Calculated properties

We ran VASP (PBE) on the type-B NiSi₂/Si interface with 1/3 ML Al in plane 0 and a doping concentration of 3 × 10²⁰ cm⁻³ and found that its n-type barrier height φ_Bn is 0.571 eV, its depth of the electron chemical potential in the slab's own bands is 0.00 eV and its log₁₀ ρ_c (p-type) is -9.16 Ω cm². We ran our DFT code (r2SCAN) on the Sc-first Y₃Si₅-on-Si stack (plane 1 Sn occupancy 1/3, N_dop = 2.5 × 10²⁰ cm⁻³) and found that its n-type barrier height φ_Bn is 0.0444 eV, its depth of the electron chemical potential in the slab's own bands is 0.00 eV and its log₁₀ ρ_c (p-type) is -7.96 Ω cm². When the Ca/GaAs(110) interface with an interlayer of 3 atomic layers of MgS is calculated with our DFT code (LDA), the n-type barrier height φ_Bn is 0.638 eV and the work of separation is 1.44 J/m2.